Simulation summary

r2SCAN+rVV10 with HSE06 band edges gives tetragonal Ba2OTe(001) with a HfO2(100) (Pca2_1) overlayer a VBM of HfO2 relative to Ba2OTe of -2.85 eV and a CBM of HfO2 relative to Ba2OTe of 0.78 eV.

r2SCAN+rVV10 with HSE06 band edges gives Pmn21 Cu2ZnSiS4(010) on R3m InSe(0001) a VBM of Cu2ZnSiS4 relative to InSe of -0.11 eV and a CBM of Cu2ZnSiS4 relative to InSe of 1.47 eV.

r2SCAN+rVV10 with HSE06 band edges predicts that R-3m AgScO2(01-12) on Fm-3m CaTe(100) has a VBM of AgScO2 relative to CaTe of -1.60 eV and a CBM of AgScO2 relative to CaTe of -0.101 eV.

r2SCAN+rVV10 with HSE06 band edges gives TiO2(112) (I4_1/amd) with a trigonal Mg3Sb2(0001) overlayer a VBM of Mg3Sb2 relative to TiO2 of 3.77 eV and a CBM of Mg3Sb2 relative to TiO2 of 0.700 eV.

r2SCAN+rVV10 with HSE06 band edges gives P-3m1 SrMg2Sb2(10-11) on Pmc21 ScAlN2(100) [wurtzite (11-20)] a VBM of SrMg2Sb2 relative to ScAlN2 of 0.66 eV and a CBM of SrMg2Sb2 relative to ScAlN2 of -2.26 eV.

r2SCAN+rVV10 with HSE06 band edges predicts that cubic AlP(100) with a tetragonal Sr3Ti2O7(001) overlayer has a VBM of Sr3Ti2O7 relative to AlP of -2.37 eV and a CBM of Sr3Ti2O7 relative to AlP of -1.18 eV.

r2SCAN+rVV10 with HSE06 band edges gives SiO2(110) (I-42d) with a hexagonal InN(10-10) overlayer a VBM of InN relative to SiO2 of 2.61 eV and a CBM of InN relative to SiO2 of -4.53 eV.

r2SCAN+rVV10 with HSE06 band edges predicts that tetragonal MgGeAs2(110) with a tetragonal CdSiAs2(110) overlayer (remark: not checked against measurements) has a VBM of CdSiAs2 relative to MgGeAs2 of 0.12 eV and a CBM of CdSiAs2 relative to MgGeAs2 of 0.06 eV.